r2SCAN+rVV10 run on BaScGe (P4/nmm) finished: DOS at E_F = 0.40 per eV per atom
r²SCAN run on L21 Co2HfGa finished: DOS at E_F = 0.24 per eV per atom
r²SCAN run on sodium cerium oxide (Na5CeO5) (C2/m, No. 12) finished: DOS at E_F = 0.50 per eV per atom
r²SCAN run on Ba-Rh-Pd compound Ba12RhPd6 (R-3, No. 148) finished: DOS at E_F = 0.70 per eV per atom
r²SCAN run on Mg-Hf-Ir compound MgHf2Ir2 (P4/mbm, No. 127) finished: DOS at E_F = 0.53 per eV per atom
r²SCAN run on La-Mg-In compound La2MgIn2 (C2/m, No. 12) finished: DOS at E_F = 0.55 per eV per atom
r²SCAN run on Pt-Cu-Ga compound Pt4Cu3Ga2 (C2/m, No. 12) finished: DOS at E_F = 0.24 per eV per atom
r²SCAN run on RuZnGe4 (I4/mcm) finished: DOS at E_F = 0.11 per eV per atom
r²SCAN run on Sr-Pd-Au compound Sr6PdAu2 (Pnnm, No. 58) finished: DOS at E_F = 0.38 per eV per atom
r²SCAN run on lanthanum iridium palladium germanide (La2Ir3PdGe4) (P-4m2, No. 115) finished: DOS at E_F = 0.61 per eV per atom
r²SCAN run on Hf-Nb-Pt compound Hf2NbPt (P4/mmm, No. 123) finished: DOS at E_F = 0.78 per eV per atom
r²SCAN run on Sr-Mg-Ga compound SrMg8Ga4 (I4/mmm, No. 139) finished: DOS at E_F = 0.33 per eV per atom
r²SCAN run on Y-Rh-Pd compound Y4Rh2Pd (R-3m, No. 166) finished: DOS at E_F = 0.46 per eV per atom
r²SCAN run on BaAg4Al6 (P-6m2) finished: DOS at E_F = 0.25 per eV per atom
r²SCAN run on Ca2MgZn4Si3 (P-4m2) finished: DOS at E_F = 0.19 per eV per atom
r2SCAN+rVV10 run on BiSb2Se4 (Cmcm) finished: DOS at E_F = 0.45 per eV per atom